Task: estimate the MACE-MPA-0 (machine-learned potential) result for MoAg [R-3m].
Answer: unit cell volume (hexagonal axes, Z = 3) 98.74 Å³

Q: What does PET-OMat-S (machine-learned potential) give for MgAl2Se4 [I-4]?
A: The unit cell volume is 366.6 Å³ and the number of atoms in the cell is 14.